DFT results

Compound  Symmetry  System  Functional  Remark  Average electron effective mass [m₀]
C₁₄H₁₀Br₂HgN₄S₂  C2/c  -  r2SCAN+rVV10  -  11.00
Al₂SeS  Pmn2₁  -  r²SCAN  doubtful  1.35
K₂Mn₃Cl₈  R3̄m  -  r2SCAN+U+rVV10  -  2.80
BeZn₂SSe₂  Imm2  -  r²SCAN  -  0.20
Ba₂SrMoO₆  Fm3̄m  -  r²SCAN  -  0.90
Al3ScO6  R-3  -  r2SCAN+D3(BJ)  -  0.49
2H-CuAlO₂  P6₃/mmc  -  r²SCAN  -  0.72
alpha-BiNbO₄  -  -  r²SCAN  -  1.50
DyYO₂(CN₂)  P3m1  -  r²SCAN  -  0.78
Na₂Se  Pn3̄m  -  r²SCAN  -  0.33
Sn₂P₂O₇  P2₁/c  in the Cu₂P₂O₇ lattice  GGA-PBEsol  -  0.49
BaPbBr₂F₂  P4mm  -  r²SCAN  -  0.44
LiSr₂PuSe₄  P2/m  -  r2SCAN+rVV10  -  13.00
C4H4N4O2  Pccn  -  r2SCAN+rVV10  -  4.80
Cs₂LiInCl₆  Fm3̄m  in the Cs₂LiFeCl₆ lattice  r²SCAN  -  0.55
K3BiHg2O6  C2/m  -  r²SCAN  -  0.59